Calculated properties

Calculations on BeNa2P2Rb2 (#166) with r²SCAN yield a magnetic moment per formula unit of 0.00 μB.
Calculations on Ni2O8Si2Ti (#4) with r2SCAN+U yield a magnetic moment per formula unit of 0.00 μB.
Calculations on MgNaP (#62) with r²SCAN yield a magnetic moment per formula unit of 0.00 μB.
With HSE06, we obtain for BeAl2O4 (Pnma) a magnetic moment per formula unit of 0.00 μB.
With r2SCAN+rVV10, we obtain for B2O5Si (#40) a magnetic moment per formula unit of 0.00 μB.
With EV93, we obtain for Fe2Pd5 (#15) a magnetic moment per formula unit of 7.91 μB.
With GGA-PBEsol, we obtain for Co3Mo4RuW2 (#38) (remark: doubtful: two programs disagree under PBEsol; another spin order may be lower) a magnetic moment per formula unit of 0.83 μB.
With r²SCAN, we obtain for SrLuRu4Ge4 (P4/mmm) a magnetic moment per formula unit of 0.00 μB.
Calculations on RuCoPdNi (Pmmm) with GGA-PBE (remark: another spin order may be lower) yield a magnetic moment per formula unit of 4.21 μB.
Calculations on Bi2MnS6Sn (#2) with r2SCAN+rVV10 yield a magnetic moment per formula unit of 0.00 μB.
Calculations on Gd2Co2Cu (Immm) with r²SCAN yield a magnetic moment per formula unit of 12.59 μB.
Calculations on CeGe2Li4 (#166) with r2SCAN+rVV10 yield a magnetic moment per formula unit of 0.00 μB.
Calculations on Bi3Ga5O12 (#3) with r²SCAN yield a magnetic moment per formula unit of 0.00 μB.
Calculations on C3Cr4V2Zn3 (#15) with r²SCAN yield a magnetic moment per formula unit of 0.00 μB.
Calculations on AgFeLi2O4 (#119) with r2SCAN+U yield a magnetic moment per formula unit of 0.00 μB.
Calculations on SrC6Br (P-6m2) with r²SCAN yield a magnetic moment per formula unit of 0.00 μB.
With r²SCAN, we obtain for S5Sc7Si (#63) a magnetic moment per formula unit of 0.00 μB.
Calculations on FeO5PdSb (#4) with r2SCAN+U+rVV10 yield a magnetic moment per formula unit of 0.00 μB.
With r²SCAN, we obtain for AlBC2 (R-3m) a magnetic moment per formula unit of 0.00 μB.
Calculations on RbAu3Ga4 (P4/mmm) with r2SCAN+rVV10 yield a magnetic moment per formula unit of 0.00 μB.
Calculations on Gd2HfO5 (Cmcm) with r²SCAN yield a magnetic moment per formula unit of 0.00 μB.
With GGA-PBEsol, we obtain for Fe5SiZn2 (#65) (remark: not the ground state) a magnetic moment per formula unit of 8.54 μB.
With GGA-PBEsol, we obtain for half-Heusler PtSbTb (remark: other calculations of this phase find no net moment) a magnetic moment per formula unit of 5.97 μB.
With GGA-PBEsol, we obtain for Cu2Co8Ni (C2/m) (remark: another spin order may be lower) a magnetic moment per formula unit of 13.46 μB.